Task: estimate the MACE-MPA-0 (machine-learned potential) result for Ta12GaGe3 [Fm-3, no. 202].
Answer: cell volume V 1064 Å³ and number of atoms in the cell 64

Q: What does BLYP give for Hf2Zr2As [P-3m1, no. 164]?
A: The volume of the conventional unit cell is 115.4 Å³ and the number of formula units Z is 1.

Task: estimate the MACE-MPA-0 (machine-learned potential) result for CrWN2 [P4/mmm, no. 123].
Answer: unit cell volume 37.39 Å³ and number of formula units Z 1

Task: estimate the r2SCAN result for Mg2HfIr2Ag [P-3m1, no. 164].
Answer: volume of the unit cell 197.5 Å³ and number of atoms in the cell 12

Task: estimate the r²SCAN+U+rVV10 result for Cs2RbCr2Br7 [I4/mmm, no. 139].
Answer: unit cell volume 778.1 Å³ and number of atoms in the cell 24

Q: What does GFN1-xTB (tight binding) give for 4H-Ge [P63/mmc, no. 194]?
A: The conventional cell volume (8 atoms) is 194.8 Å³.

Task: estimate the r²SCAN+rVV10 result for CrNb2Mo2O14 [Cm, no. 8].
Answer: cell volume V 492.1 Å³ and number of atoms in the cell 38

Q: What does PBEsol give for HoScZn [Pnma]?
A: The conventional cell volume (Z = 4) is 265.2 Å³.

Q: What does AM05 give for InN [P63/mmc]?
A: The volume of the unit cell is 52.64 Å³ and the number of atoms in the cell is 4.

Q: What does MEAM (force field) give for SiC4 [R3m]?
A: The unit cell volume (hexagonal axes) is 214.4 Å³ and the number of atoms in the cell is 30.

Task: estimate the r²SCAN+rVV10 result for Bi2O3 [P21/m, no. 11].
Answer: volume of the unit cell 187.2 Å³, number of atoms in the cell 10 and volume per atom 18.72 Å³

Task: estimate the MACE-MPA-0 (machine-learned potential) result for AlScInN3 [P2/m, no. 10].
Answer: cell volume V 133.1 Å³ and number of atoms in the cell 12

Task: estimate the r2SCAN result for MgCd3Ti4N8 [P1].
Answer: conventional cell volume 217.6 Å³, number of formula units Z 1 and volume per atom 13.60 Å³

Task: estimate the PBEsol result for cubic antiperovskite Ba3SnO.
Answer: conventional cell volume 156.6 Å³ and number of formula units Z 1

Task: estimate the PBE result for Cs2TeI6 [Fm-3m].
Answer: conventional cell volume (36 atoms) 1769 Å³

Q: What does PBEsol give for Na2TaNbO6 [P4/mmm]?
A: The unit cell volume is 122.2 Å³ and the number of formula units Z is 1.

Q: What does PBEsol give for Zr3SnO8 [P2, no. 3]?
A: The unit cell volume is 145.8 Å³, the number of formula units Z is 1 and the volume per atom is 12.15 Å³.

Q: What does r2SCAN give for Th5GeSe4 [Immm]?
A: The volume of the conventional unit cell is 533.8 Å³, the number of atoms in the cell is 20 and the volume per atom is 26.69 Å³.

Q: What does r2SCAN give for L12 YTl3?
A: The cell volume V is 106.0 Å³ and the number of atoms in the cell is 4.

Task: estimate the r²SCAN+rVV10 result for KTlCl2 [P4/mmm, no. 123].
Answer: volume of the unit cell (Z = 1) 125.4 Å³

Task: estimate the r2SCAN result for RbTe3O6F [R-3, no. 148].
Answer: cell volume (hexagonal axes) 1149 Å³, number of formula units Z 6 and volume per atom 17.41 Å³

Q: What does mBEEF give for NiAg4 [I4/m, no. 87]?
A: The unit cell volume is 159.2 Å³, the number of formula units Z is 2 and the volume per atom is 15.92 Å³.

Q: What does r2SCAN give for HgIrF6 [R-3, no. 148]?
A: The unit cell volume (hexagonal axes) is 342.9 Å³ and the number of formula units Z is 3.

Task: estimate the N12 result for In4GaP3As2 [R3m].
Answer: unit cell volume (hexagonal axes) 752.8 Å³ and number of formula units Z 3

Q: What does r²SCAN+rVV10 give for Ba2Sr2ZnTiSb2O12 [R-3, no. 148]?
A: The conventional cell volume (hexagonal axes, Z = 3) is 772.8 Å³ and the volume per atom is 12.88 Å³.

Q: What does r2SCAN give for GeSi4C5 [I-4m2]?
A: The conventional cell volume is 213.2 Å³ and the number of atoms in the cell is 20.

Q: What does r²SCAN+rVV10 give for KCaPt6B2 [P6/mmm]?
A: The volume of the conventional unit cell is 153.2 Å³ and the number of atoms in the cell is 10.

Q: What does WC give for ZrSiO4 [R-3m, no. 166]?
A: The unit cell volume (hexagonal axes, Z = 6) is 820.9 Å³.

Q: What does GFN1-xTB (tight binding) give for GaAl3P3Sb [Amm2, no. 38]?
A: The cell volume V is 359.7 Å³ and the number of formula units Z is 2.

Task: estimate the r2SCAN result for YFe8Co4 [I4/mmm].
Answer: unit cell volume 335.4 Å³ and number of atoms in the cell 26

Task: estimate the r²SCAN+U result for Ba2AgWO6 [I4/m, no. 87].
Answer: unit cell volume 291.6 Å³ and number of atoms in the cell 20

Q: What does r2SCAN give for Pd2AgCd3 [P4/mmm]?
A: The unit cell volume is 105.4 Å³ and the number of atoms in the cell is 6.